When cubic Mo(100)/monoclinic B4C(010) is calculated with r2SCAN+rVV10 (remark: this method failed a lab check: work of separation), the work of separation is 5.23 J/m².

When Ag2Se in Pnma is calculated with DFT-r2SCAN, the shear modulus is 15.3 GPa, the Young's modulus is 42.4 GPa, the Poisson ratio is 0.39, the density is 8.00 g/cm³, the hydrostatic bulk modulus is 61.9 GPa and the universal anisotropy index is 0.22. In the lab, Ag2Se (P212121) shows a density of 8 g/cm³.

When AgKC2 in P4/mmm is calculated with DFT-r2SCAN, the hole mass (in the ab plane) is 1.6 m_e and the hole mass (along c) is 0.97 m_e.

When Ti2WAl in Fm-3m is calculated with DFT-r2SCAN, the volume is 15.9 Å³ per atom.

We ran r2SCAN+U+rVV10 on MnFeCl6 in C2/m and found that its formation energy is -1.10 eV per atom.

When mobile electrons in Ba3Nb2O18P4 in P-1 is calculated with r2SCAN+SOC (remark: The electrons are so heavy that they may hop rather than move in bands, which the calculation assumes), the Seebeck coefficient at 900 K (doping 1e+18 per cm³) is -780 μV/K, the Seebeck coefficient at 900 K (doping 1e+19 per cm³) is -582 μV/K, the Seebeck coefficient at 900 K (doping 1e+20 per cm³) is -382 μV/K and the Seebeck coefficient at 900 K (doping 1e+21 per cm³) is -176 μV/K.

We ran evGW@r2SCAN on NaGaIn2Cl6 in R-3 and found that its calculated smallest direct gap is 6.075 eV.

We ran DFT-r2SCAN on LaSc3Au2 in Pmc21 and found that its states at Fermi level with spin-orbit coupling is 0.81 per eV per atom.

When FeTi2O5 in Cmcm is calculated with PBEsol+U (remark: without LO-TO splitting), the highest zone-center phonon frequency is 751 cm⁻¹.

When Sn5Au3Ba2 in C2/c is calculated with DFT-r2SCAN, the states at Fermi level with spin-orbit coupling is 0.27 per eV per atom.

When elpasolite TbNaCs2Cl6 is calculated with r2SCAN+rVV10, the field gradient Vzz (Cs) is 0.00 ×10²¹ V/m², the field gradient Vzz (Na) is 0.00 ×10²¹ V/m², the field gradient Vzz (Tb) is 0.00 ×10²¹ V/m², the field gradient Vzz (Cl) is 2.91 ×10²¹ V/m², the field gradient's asymmetry (Cl) is 0.00 and the quadrupole coupling size (Cl) is 5.75 MHz.

When MnMgRbTe3 in P21/m is calculated with r2SCAN+rVV10, the energy above hull is 72 meV/atom, the cohesive energy is 3.13 eV/atom, the density is 4.49 g/cm³ and the formation energy with spin-orbit coupling is -0.852 eV/atom.

We ran r2SCAN+rVV10 on cubic Pt(111)/trigonal HfTe2(0001), lattice match 2 and found that its work of separation is 1.16 J/m², its shortest distance across is 2.61 Å and its contact potential is 1.04 eV.

When a (100) slab of Bi2KRbO4 in C2 (16.3 Å thick film) is calculated with DFT-HSE06, the surface electron affinity is 2.63 eV.

When amorphous Ta54Si10Te36 oxide is calculated with r2SCAN+rVV10 (remark: a learned potential made the glass), the Cahill-Pohl minimum thermal conductivity at 300 K is 0.69 W/(m K), the Cahill-Pohl minimum thermal conductivity at high temperature is 0.73 W/(m K), the longitudinal speed of sound is 3.67 km/s and the transverse speed of sound is 2.09 km/s.

When HfZrSnS6 in Cm is calculated with DFT-HSE06, the calculated band gap is 1.54 eV.